First-principles data

Formula	Space group	Method	Result
LiAcIr2Ga2	P-3m1	r²SCAN	principal EFG component Vzz at the Li site 0.02 ×10²¹ V/m²; principal EFG component Vzz at the Ac site -26.8 ×10²¹ V/m²; ηQ(Ac) 0.00; principal EFG component Vzz at the Ga site 5.93 ×10²¹ V/m²; ηQ(Ga) 0.00; Ga quadrupolar coupling constant CQ (absolute value) 24.5 MHz
BaCo(PO4)2	C2/m	r²SCAN+U	principal EFG component Vzz at the Ba site -14.0 ×10²¹ V/m²; ηQ(Ba) 0.31; Ba quadrupolar coupling constant CQ (absolute value) 79.9 MHz; maximum barium nuclear quadrupole resonance (NQR) frequency 40.6 MHz; principal EFG component Vzz at the Co site -11.6 ×10²¹ V/m²; ηQ(Co) 0.19
ZrTiZn4	Pmmm	r²SCAN	principal EFG component Vzz at the Zr site -11.2 ×10²¹ V/m²; ηQ(Zr) 0.02; Zr quadrupolar coupling constant CQ (absolute value) 47.7 MHz; maximum zirconium nuclear quadrupole resonance (NQR) frequency 14.3 MHz; principal EFG component Vzz at the Ti site -5.84 ×10²¹ V/m²; ηQ(Ti) 0.06
Zr2AuIn	I4/mmm	r²SCAN	principal EFG component Vzz at the Zr site 2.69 ×10²¹ V/m²; ηQ(Zr) 0.05; Zr quadrupolar coupling constant CQ (absolute value) 11.4 MHz; maximum zirconium nuclear quadrupole resonance (NQR) frequency 3.43 MHz; principal EFG component Vzz at the In site -16.7 ×10²¹ V/m²; ηQ(In) 0.00
RbNaIn2I8	P-3	r²SCAN+rVV10	principal EFG component Vzz at the Rb site 0.071 ×10²¹ V/m²; ηQ(Rb) 0.00; Rb quadrupolar coupling constant CQ (absolute value) 0.228 MHz; maximum rubidium nuclear quadrupole resonance (NQR) frequency 0.114 MHz; principal EFG component Vzz at the Na site -0.095 ×10²¹ V/m²; ηQ(Na) 0.00
Ni6In2C	Fm-3m	r²SCAN	principal EFG component Vzz at the Ni site 1.46 ×10²¹ V/m²; ηQ(Ni) 0.00; Ni quadrupolar coupling constant CQ (absolute value) 5.71 MHz; maximum nickel nuclear quadrupole resonance (NQR) frequency 2.85 MHz; principal EFG component Vzz at the In site 0.00 ×10²¹ V/m²; principal EFG component Vzz at the C site 0.00 ×10²¹ V/m²
PbTmCuSe3	Pnma	r²SCAN	principal EFG component Vzz at the Pb site -6.12 ×10²¹ V/m²; ηQ(Pb) 0.18; principal EFG component Vzz at the Cu site -1.39 ×10²¹ V/m²; ηQ(Cu) 0.40; Cu quadrupolar coupling constant CQ (absolute value) 7.37 MHz; maximum copper nuclear quadrupole resonance (NQR) frequency 3.78 MHz
ScMnPd2	P4/mmm	r²SCAN	principal EFG component Vzz at the Sc site -1.03 ×10²¹ V/m²; ηQ(Sc) 0.00; Sc quadrupolar coupling constant CQ (absolute value) 5.49 MHz; maximum scandium nuclear quadrupole resonance (NQR) frequency 1.18 MHz; principal EFG component Vzz at the Mn site -1.94 ×10²¹ V/m²; ηQ(Mn) 0.00
ZrTaMnRu	P4mm	r²SCAN	principal EFG component Vzz at the Ru site -0.01 ×10²¹ V/m²
La4AlSbN	Cmcm	r²SCAN+rVV10	principal EFG component Vzz at the Al site -0.17 ×10²¹ V/m²; ηQ(Al) 0.24; Al quadrupolar coupling constant CQ (absolute value) 0.598 MHz; maximum aluminum nuclear quadrupole resonance (NQR) frequency 0.178 MHz; principal EFG component Vzz at the Sb site -8.04 ×10²¹ V/m²; ηQ(Sb) 0.37
La2CuZn	P4/mmm	r²SCAN	principal EFG component Vzz at the La site 0.67 ×10²¹ V/m²; ηQ(La) 0.63; La quadrupolar coupling constant CQ (absolute value) 3.36 MHz; maximum lanthanum nuclear quadrupole resonance (NQR) frequency 0.690 MHz; principal EFG component Vzz at the Cu site 0.41 ×10²¹ V/m²; ηQ(Cu) 0.00
Rb2AuBi	Cmcm	r²SCAN+rVV10	principal EFG component Vzz at the Rb site -1.22 ×10²¹ V/m²; ηQ(Rb) 0.41; Rb quadrupolar coupling constant CQ (absolute value) 3.94 MHz; maximum rubidium nuclear quadrupole resonance (NQR) frequency 2.03 MHz; principal EFG component Vzz at the Bi site -36.3 ×10²¹ V/m²; ηQ(Bi) 0.16
CdPdBr5	C2/c	r²SCAN+rVV10	principal EFG component Vzz at the Cd site 10.4 ×10²¹ V/m²; ηQ(Cd) 0.33
Y8RhGa3	P63mc	r²SCAN	principal EFG component Vzz at the Rh site 5.18 ×10²¹ V/m²; ηQ(Rh) 0.00; principal EFG component Vzz at the Ga site 3.77 ×10²¹ V/m²; ηQ(Ga) 0.57; Ga quadrupolar coupling constant CQ (absolute value) 15.6 MHz; maximum gallium nuclear quadrupole resonance (NQR) frequency 8.20 MHz
BaCaOsO6	P312	r²SCAN	principal EFG component Vzz at the Ba site -3.21 ×10²¹ V/m²; ηQ(Ba) 0.00; Ba quadrupolar coupling constant CQ (absolute value) 18.3 MHz; maximum barium nuclear quadrupole resonance (NQR) frequency 9.16 MHz; principal EFG component Vzz at the Ca site 1.89 ×10²¹ V/m²; ηQ(Ca) 0.00
C13H11NO3S	P-1	r²SCAN+rVV10	principal EFG component Vzz at the N site -2.15 ×10²¹ V/m²; ηQ(N) 0.44; N quadrupolar coupling constant CQ (absolute value) 1.06 MHz; maximum nitrogen nuclear quadrupole resonance (NQR) frequency 0.914 MHz; principal EFG component Vzz at the S site -20.9 ×10²¹ V/m²; ηQ(S) 0.94